Simulation summary

According to PBEsol, ScInN2 (space group C2/m) has a conventional cell volume of 283.9 Å³ and a number of formula units Z of 6.